Computed values

We ran r2SCAN+U on Gd2FeSbO7 (Imma) and found that its cell volume (Z = 4) is 550.0 Å³ and its volume per atom is 12.50 Å³.

We ran r2SCAN+rVV10 on tetragonal KRb₃In₄Pb₂Sn₂ (I4mm) and found that its unit-cell volume is 840.9 Å³ and its number of formula units Z is 2.

We ran GGA-PBEsol on rhombohedral Cd₄HgS₄Se (R3m) and found that its volume of the unit cell (hexagonal axes) is 764.5 Å³ and its number of formula units Z is 3.

When orthorhombic Mg₃CuGa₃ (Imm2) is calculated with r2SCAN meta-GGA, the cell volume is 248.6 Å³ and the number of formula units Z is 2.

When monoclinic PdHg₂ (C2/m) is calculated with r2SCAN meta-GGA, the unit-cell volume is 242.5 Å³, the number of formula units Z is 4 and the volume per atom is 20.21 Å³.

We ran SCAN+rVV10 on orthorhombic CrIrTe (Cmcm) and found that its volume of the unit cell (12 atoms) is 236.3 Å³ and its volume per atom is 19.69 Å³.

When B1 NaBr is calculated with PBE+D3, the volume of the unit cell (Z = 4) is 211.8 Å³.

When tetragonal BaPbRu₂O₆ (P4₂/mcm) is calculated with SevenNet-l3i5 (machine-learned potential), the unit-cell volume (Z = 2) is 262.2 Å³.

When monoclinic Lu₂NiO₅ (C2/m) is calculated with r2SCAN+U, the volume of the unit cell is 382.1 Å³ and the number of formula units Z is 4.

When monoclinic MgZnW₂O₈ (P2) is calculated with GGA-PBEsol, the unit cell volume (12 atoms) is 131.5 Å³.

We ran DFT-LDA on cubic CoGeSi (F4̄3m) and found that its unit-cell volume is 158.8 Å³, its number of atoms in the cell is 12 and its volume per atom is 13.23 Å³.

When tetragonal FeCrTeO₆ (P4₂nm) is calculated with r2SCAN+U, the unit cell volume (Z = 2) is 191.2 Å³ and the volume per atom is 10.62 Å³.

When cubic CdRhPdZn (F4̄3m) is calculated with PET-MAD-S 1.6 (machine-learned potential), the cell volume (Z = 4) is 241.4 Å³ and the volume per atom is 15.09 Å³.

When monoclinic LiCuGe₂Te₃ (Cm) is calculated with HSEsol, the unit cell volume (14 atoms) is 329.7 Å³.

When orthorhombic NiSi (Pmmn) is calculated with DFT-LDA, the cell volume V is 44.27 Å³ and the number of atoms in the cell is 4.

We ran HSE06 hybrid DFT on tetragonal Hf₂Ir₂BiSb (P4̄m2) and found that its unit cell volume is 127.4 Å³ and its number of atoms in the cell is 6.